Calculated properties

formula, symmetry, method, remark, result
CuMnOSe, P4/nmm, r2SCAN meta-GGA, -, cell volume V (Z = 2) 137.9 Å³
Pt5Ni3, R-3m, BEEF-vdW, -, unit cell volume (hexagonal axes) 345.4 Å³; number of formula units Z 3
Hf2SnGeO8, Immm, DFT (PBE), -, unit-cell volume 287.0 Å³; number of atoms in the cell 24
LiMnAs, P4/nmm, revTPSS, not the ground state, unit cell volume (Z = 2) 80.78 Å³; volume per atom 13.46 Å³